Simulation summary

compound & symmetry & method & result \\
\hline
orthorhombic Ba$_3$O$_2$F & #71 & r2SCAN & unit-cell volume (12 atoms) 253.9 Å³ \\
tetragonal SiO$_2$ & #141 & r2SCAN & unit-cell volume (Z = 16) 964.8 Å³ \\